monoclinic K2PbThTe4 (potassium lead thorium telluride) (space group P2/m, monoclinic); r²SCAN+rVV10; average Bader charge of K 0.79 e; average Bader charge of Pb 0.81 e; average Bader charge of Th 2.07 e; average Bader charge of Te -1.12 e